{"formula": "monoclinic LuSc3C2Cl4", "sg": "Pm", "xc": "rVV10", "remark": "doubtful: it relaxed to a cell whose proportions differ from the given one's by over 8%", "electron effective mass [m₀]": 0.60}
{"formula": "monoclinic Tl2Cu2MnBr6", "sg": "C2/m", "xc": "r2SCAN+U+rVV10", "electron effective mass [m₀]": 0.52}
{"formula": "monoclinic ZnInF5", "sg": "C2/c", "xc": "r2SCAN", "electron effective mass [m₀]": 0.46}
{"formula": "rhombohedral CaSnC2O6", "sg": "R-3", "case": "+3% biaxial strain in the (0001) plane", "xc": "r2SCAN", "remark": "doubtful", "electron effective mass [m₀]": 1.59}
{"formula": "monoclinic ScInCrCl6", "sg": "C2", "xc": "r2SCAN+U+rVV10", "electron effective mass [m₀]": 6.40}
{"formula": "trigonal La6Ge3S14", "sg": "P3", "xc": "r2SCAN", "electron effective mass [m₀]": 1.00}
{"formula": "tetragonal Pb2Zn2SeTe3", "sg": "P-4m2", "xc": "LAK", "electron effective mass [m₀]": 0.95}
{"formula": "monoclinic TlNpSe2Cl", "sg": "P21/m", "xc": "r2SCAN+rVV10", "electron effective mass [m₀]": 8.40}
{"formula": "hexagonal BaPdO3", "sg": "P63mc", "xc": "OFR2", "electron effective mass [m₀]": 1.39}
{"formula": "ZnIn2Se4", "sg": "P-42m", "xc": "HSE06", "electron effective mass [m₀]": 0.15}
{"formula": "BaSrMgS3", "sg": "Pnma", "xc": "r2SCAN+rVV10", "electron effective mass [m₀]": 0.52}
{"formula": "Rb2Cd2BiAs", "sg": "P4mm", "xc": "r2SCAN+rVV10", "electron effective mass [m₀]": 0.18}
{"formula": "triclinic NH4SmHP3O10", "sg": "P-1", "xc": "r2SCAN+rVV10", "electron effective mass [m₀]": 0.54}
{"formula": "Rb2CeW3O12", "sg": "R-3m", "xc": "r2SCAN", "electron effective mass [m₀]": 13.00}
{"formula": "rhombohedral CsSbO3", "sg": "R-3", "xc": "r2SCAN+rVV10", "electron effective mass [m₀]": 0.45}
{"formula": "NaCu2VS4", "sg": "P-42m", "xc": "vdW-DF3-opt1", "electron effective mass [m₀]": 2.96}